{"compound": "MgZn2Se3", "space_group": "P3m1", "method": "DFT-r2SCAN", "volume of the unit cell [Å³]": 143.1, "number of formula units Z": 1}
{"compound": "zinc-blende CdSe", "space_group": "F-43m", "method": "rSCAN", "volume of the unit cell [Å³]": 229.9, "number of formula units Z": 4}
{"compound": "TaW", "space_group": "R-3m", "method": "DFT-PBE", "volume of the unit cell (hexagonal axes, Z = 3) [Å³]": 105.6}
{"compound": "Sc₅AgSeS₇", "space_group": "R3m", "method": "DFT-r2SCAN", "volume of the unit cell (hexagonal axes) [Å³]": 945.0, "number of formula units Z": 3, "volume per atom [Å³]": 22.50}
{"compound": "LaCuSb₂", "space_group": "P4/nmm", "method": "r2SCAN+rVV10", "volume of the unit cell (8 atoms) [Å³]": 198.0}
{"compound": "silicon(IV) oxide", "space_group": "Ima2", "method": "rigid-ion Morse (force field)", "remark": "doubtful: it relaxed to a cell whose proportions differ from the given one's by over 8%", "volume of the unit cell [Å³]": 454.8, "number of formula units Z": 8, "volume per atom [Å³]": 18.95}
{"compound": "platinum disulphide", "space_group": "P2₁/c", "method": "r2SCAN+D4", "volume of the unit cell [Å³]": 118.4, "number of formula units Z": 2}
{"compound": "nickel", "space_group": "Pm-3n", "method": "DFT-r2SCAN", "volume of the unit cell [Å³]": 85.94, "number of atoms in the cell": 8}